cubic Bi3LaSr3 [P213]
functional: r2SCAN+rVV10
shear modulus: 23.5 GPa
Young's modulus: 58.3 GPa
Poisson ratio: 0.24
density: 6.75 g/cm³
hydrostatic bulk modulus: 37.5 GPa
universal anisotropy index: 0.29

Ba2Ag2Te2Se [C2/m]
functional: GGA-PBEsol
hole mass (harmonic mean over directions): 0.339 m_e